Computed values

cubic antiperovskite Sr$_3$SbN | r2SCAN | net moment per formula unit 0.00 μB
Al$_2$Co$_4$MnCr (R$\bar{3}$m) | HSE12 (remark: another spin order may be lower) | net moment per formula unit 11.25 μB
FePO$_4$ (Cmcm) | HSE06 (remark: other calculations of this phase find no net moment) | net moment per formula unit 5.00 μB
Fe5O8 (C2) | r2SCAN | net moment per formula unit 0.00 μB